[vdW-DF2] Au1 Nb3 (space group #223): magnetization M = 0.0 μ_B/atom
[r²SCANh] B1 CrN (remark: in its own antiferromagnetic order): magnetization M = 0.0 μ_B/atom